Crystal & Space group & Theory & Result \\
\hline
NaSbSSe & R3m & LDA & unit cell volume (hexagonal axes) 280.1 Å³; number of atoms in the cell 12 \\
NaICl$_{2}$ & C2/c, #15 & LDA & unit-cell volume 420.0 Å³; number of formula units Z 4 \\
Ga$_{2}$STe$_{2}$ & Cm, #8 & PET-OMat-S (machine-learned potential) & cell volume V (10 atoms) 301.3 Å³ \\
cupric oxide (CuO) & P3m1, #156 & HSE06 & cell volume V 112.1 Å³; number of formula units Z 5 \\
BaSn$_{2}$ & Pnma, #62 & PET-OMAD-S (machine-learned potential) & unit-cell volume (24 atoms) 836.3 Å³; volume per atom 34.85 Å³ \\
Ti$_{2}$GaS & R3m, #160 & SevenNet-l3i5 (machine-learned potential) & conventional cell volume (hexagonal axes) 193.8 Å³; number of formula units Z 3; volume per atom 16.15 Å³ \\
Ga3Al2BAs6 & P3m1 & CAM-B3LYP & unit cell volume (Z = 1) 255.8 Å³ \\
LaAgGa2 & Cmcm & PBEsol & unit cell volume (Z = 4) 329.4 Å³; volume per atom 20.59 Å³ \\